Calculated properties

Calculations on MoNa3O4Cl (space group P4/nmm) with r²SCAN+D4 yield a formation enthalpy of -2.23 eV atom⁻¹.
Calculations on Zn2GeN2 (space group P1) (without spin polarization) with r2SCAN meta-GGA yield a volume per atom of 12.3 A^3/atom.
Calculations on Pb2MgWO6 (space group Pnma) (at 300 K) with r2SCAN meta-GGA yield a percentage ratio of third-order to harmonic forces under classical thermal sampling of 15, a percentage contribution of four-phonon processes to the scattering of heat-carrying phonons of 13 and a tunnelling contribution as a percentage of thermal conductivity of 42.
With Boltzmann equation in the hybrid HSE06, we obtain for ZnCrF5 (space group P-1) (temperature: 300) (remark: without scattering by spins) an average lattice thermal conductivity at 300 K (HSE06) of 1.56 W/(m·K), a HSE06-BTE phonon thermal conductivity at 300 K, minimised over all directions of 1.03 W/(m·K) and a κ_L,max/κ_L,min at 300 K (HSE06, BTE) of 1.86.
With PET-OMat-S (machine-learned potential), we obtain for Cd3MgS4 (space group P3m1) (remark: without LO-TO splitting) a highest-frequency Γ mode without LO–TO splitting of 346 1/cm.
Calculations on PbPtI6 (space group C2/m) with r²SCAN+rVV10 yield a volume per atom of 42.5 A^3/atom.
With r²SCAN+rVV10, we obtain for BiLa6S4 (space group Cmcm) a mean atoms-in-molecules (AIM) charge on La of 1.36 e, a mean atoms-in-molecules (AIM) charge on Bi of -1.79 e and a mean atoms-in-molecules (AIM) charge on S of -1.59 e.
Calculations on MoVSi4 (space group C2/m) with HSE06 hybrid DFT (remark: without LO-TO splitting) yield a highest-frequency Γ mode without LO–TO splitting of 434 1/cm.